Calculated properties

Q: What does HSE06 give for TaPtIn in F-43m, #216?
A: The electron band mass is 0.65 m_0.

Task: estimate the r2SCAN result for Ca2ZnMoN4 in Pmn21.
Answer: electron band mass 2.30 m_0